Simulation summary

Calculations on orthorhombic Nb2MoGe6 in C222 with r2SCAN meta-GGA yield an elastic constant (C44) of 119 GPa, an elastic constant (C55) of 118 GPa and an elastic constant (C66) of 115 GPa.
With mBEEF, we obtain for rhombohedral RbLi2YCl6 in R-3 (keeping the RbLi2BiCl6 lattice) a computed band gap of 6.1 eV.
Calculations on an indium-site vacancy (V_In) in orthorhombic In4AsP3 in Amm2 (site at 0 0 0, multiplicity 2, Wyckoff letter a) with HSE06 hybrid DFT (remark: further charges may be stable) yield a transition level above valence band (+1/-3) of 0.96 eV and a transition level below conduction band (+1/-3) of 0.14 eV.
Calculations on rhombohedral Sc4Au3In in R-3m (under 3 GPa pressure) with r2SCAN meta-GGA yield a lowest optical phonon at the zone centre (negative if imaginary) of 24.48 cm⁻¹.
With LAK, we obtain for chromium aluminium carbide MAX phase a spin moment of Cr of 1.89 μB and a spin moment of C of 0.00 μB.
Calculations on hexagonal CuTa4Se8 in P63/mmc with r2SCAN meta-GGA yield a states at the Fermi level per eV per atom of its element (Cu 3d) of 0.23, a states at the Fermi level per eV per atom of its element (Ta 5d) of 0.79 and a states at the Fermi level per eV per atom of its element (Se 4p) of 0.14.
Calculations on a (11-20)-oriented surface of hexagonal ZrNbRuC in P-6m2 (film thickness 4.7 Å) with HSE06 hybrid DFT (remark: doubtful: it includes the strain energy of another functional's geometry) yield a surface energy of 2.4 J/m2.
With r²SCAN+U, we obtain for tetragonal Fr3MoF8 in I-42m an energy above hull of 0.0 meV/atom, a density of 6.28 g/cm³ and a formation energy with spin-orbit coupling of -2.883 eV/atom.